Calculated properties

With HSE06, we obtain for MgCdZn2Se2S2 [C2] a unit-cell volume of 377.0 Å³ and a number of formula units Z of 2.